First-principles data

Crystal & Symmetry & Functional & Result \\
\hline
Cd3CaO4 & Cmmm & MACE-MPA-0 (machine-learned potential) & volume of the conventional unit cell 218.8 Å³; number of formula units Z 2 \\
TaNbIr & Cmmm & r2SCAN & volume of the conventional unit cell 997.2 Å³; number of atoms in the cell 60 \\